Q: What does SevenNet-0 (machine-learned potential) give for Al$_{3}$Ba$_{2}$Ge in P$\bar{6}$m2, #187?
A: The C$_{44}$ is 11.03 GPa, the isotropic Poisson ratio (VRH) is 0.340, the speed of sound (longitudinal, polycrystalline) is 3.496 km/s, the speed of sound (shear waves, polycrystal) is 1.721 km/s and the Debye temperature (elastic) is 184.3 K.

Task: estimate the PET-OMat-S (machine-learned potential) result for ZnTiN2 in I-42d.
Answer: C$_{44}$ 76.86 GPa, isotropic Poisson ratio (VRH) 0.334, speed of sound (longitudinal, polycrystalline) 6.910 km/s, speed of sound (shear waves, polycrystal) 3.450 km/s and Debye temperature (elastic) 499.3 K

Task: estimate the PET-OMAD-S (machine-learned potential) result for Ta$_{3}$TiW$_{4}$ in P4/mmm, #123.
Answer: C$_{44}$ 46.83 GPa, isotropic Poisson ratio (VRH) 0.397, speed of sound (longitudinal, polycrystalline) 4.084 km/s, speed of sound (shear waves, polycrystal) 1.687 km/s and Debye temperature (elastic) 224.2 K

Q: What does PET-OMAD-S+D3(BJ) (machine-learned potential) give for AgTe$_{2}$Y in P$\bar{3}$m1, #164?
A: The C$_{44}$ is 31.07 GPa, the isotropic Poisson ratio (VRH) is 0.311, the speed of sound (longitudinal, polycrystalline) is 3.664 km/s, the speed of sound (shear waves, polycrystal) is 1.918 km/s and the Debye temperature (elastic) is 215.5 K.

Q: What does PET-OMAD-S (machine-learned potential) give for As$_{4}$Ca$_{3}$Cd$_{2}$Cu$_{2}$ in P$\bar{3}$m1, #164?
A: The C$_{44}$ is 33.66 GPa, the isotropic Poisson ratio (VRH) is 0.243, the speed of sound (longitudinal, polycrystalline) is 4.444 km/s, the speed of sound (shear waves, polycrystal) is 2.589 km/s and the Debye temperature (elastic) is 309.7 K.

Task: estimate the PET-OMat-S (machine-learned potential) result for Ru$_{3}$Ti$_{4}$ in R$\bar{3}$, #148.
Answer: C$_{44}$ 92.35 GPa, isotropic Poisson ratio (VRH) 0.309, speed of sound (longitudinal, polycrystalline) 6.123 km/s, speed of sound (shear waves, polycrystal) 3.219 km/s and Debye temperature (elastic) 435.7 K

Q: What does PET-MAD-S 1.6 (machine-learned potential) give for Lu$_{2}$MoO$_{6}$ in I$\bar{4}$2m, #121?
A: The C$_{44}$ is 38.39 GPa, the isotropic Poisson ratio (VRH) is 0.350, the speed of sound (longitudinal, polycrystalline) is 5.110 km/s, the speed of sound (shear waves, polycrystal) is 2.455 km/s and the Debye temperature (elastic) is 345.6 K.

Q: What does PET-OMat-S (machine-learned potential) give for In2ScN3 in P3m1?
A: The C$_{44}$ is 49.95 GPa, the isotropic Poisson ratio (VRH) is 0.317, the speed of sound (longitudinal, polycrystalline) is 5.896 km/s, the speed of sound (shear waves, polycrystal) is 3.050 km/s and the Debye temperature (elastic) is 407.2 K.

Q: What does MACE-MPA-0+D3(BJ) (machine-learned potential) give for AgCa$_{2}$IO$_{6}$ in R3, #146?
A: The C$_{44}$ is 21.20 GPa, the isotropic Poisson ratio (VRH) is 0.337, the speed of sound (longitudinal, polycrystalline) is 4.463 km/s, the speed of sound (shear waves, polycrystal) is 2.213 km/s and the Debye temperature (elastic) is 304.4 K.

Q: What does PET-MAD-S 1.6 (machine-learned potential) give for Cd$_{3}$Mg$_{4}$S$_{6}$Se in R3m, #160?
A: The C$_{44}$ is 15.73 GPa, the isotropic Poisson ratio (VRH) is 0.358, the speed of sound (longitudinal, polycrystalline) is 4.861 km/s, the speed of sound (shear waves, polycrystal) is 2.288 km/s and the Debye temperature (elastic) is 264.6 K.

Q: What does BEEF-vdW give for As$_{5}$B$_{2}$In$_{4}$Sb in P3m1, #156?
A: The C$_{44}$ is 20.44 GPa, the isotropic Poisson ratio (VRH) is 0.348, the theoretical Vickers hardness (H$_{v}$, empirical model) is 2.581 GPa, the speed of sound (longitudinal, polycrystalline) is 3.740 km/s, the speed of sound (shear waves, polycrystal) is 1.804 km/s and the Debye temperature (elastic) is 204.5 K.

Task: estimate the PET-OMat-S (machine-learned potential) result for BaCo$_{2}$Si$_{2}$ in I4/mmm, #139.
Answer: C$_{44}$ 52.33 GPa, isotropic Poisson ratio (VRH) 0.233, speed of sound (longitudinal, polycrystalline) 5.075 km/s, speed of sound (shear waves, polycrystal) 2.996 km/s and Debye temperature (elastic) 370.1 K